First-principles data

* BaSrCaWO6 (P-1): r2SCAN meta-GGA high-frequency relative permittivity 4.08, ionic contribution to the dielectric constant 20.2, real part of the refractive index 2.02, double refraction 0.010, normal-incidence reflectivity from ε∞ 0.114, electronic dipole polarizability 17.4 Å³ per formula unit
* Ca2CuO2Cl (R-3m): r2SCAN shifted to the HSE06 gap real part of the refractive index at 589 nm with the electric field perpendicular to c 1.97, n (E ∥ c, λ = 589 nm) 1.85